Calculated properties

Task: estimate the r²SCAN result for Ni2RhCu5 (space group C2/m).
Answer: density of electronic states at εF 0.94 per eV per atom

Q: What does r²SCAN give for Pd7CaTe2 (space group I4/mmm, no. 139)?
A: The density of electronic states at εF is 0.50 per eV per atom.

Q: What does r²SCAN give for Sn2CoSc (space group Cmcm, no. 63)?
A: The density of electronic states at εF is 0.39 per eV per atom.

Q: What does r²SCAN give for Pd2RuLa4 (space group C2/m, no. 12)?
A: The density of electronic states at εF is 0.65 per eV per atom.

Q: What does r2SCAN+rVV10 give for Bi2SnAu (space group P4/nmm, no. 129)?
A: The density of electronic states at εF is 0.45 per eV per atom.

Task: estimate the r2SCAN+rVV10 result for Sn2SrSe4 (space group Cmcm, no. 63).
Answer: density of electronic states at εF 0.24 per eV per atom

Task: estimate the r²SCAN result for Mn3Zn10 (space group Fmm2).
Answer: density of electronic states at εF 0.30 per eV per atom

Q: What does r²SCAN give for CuIr2Ca2 (space group Immm, no. 71)?
A: The density of electronic states at εF is 0.34 per eV per atom.